DFT results

Task: estimate the HSE06 result for Rb5FrF6 (space group C2/m).
Answer: theoretical E_gap 7.19 eV

Task: estimate the r2SCAN result for PtCa3LiO6 (space group R-3c).
Answer: theoretical E_gap 0.00 eV

Task: estimate the HSE06 result for CuCo2Ti3 (space group P4/mmm) (+2.25% [001]/[100] shear strain).
Answer: theoretical E_gap 0.00 eV

Task: estimate the r2SCAN result for Rb3CmV2O8 (space group P-3m1).
Answer: theoretical E_gap 3.06 eV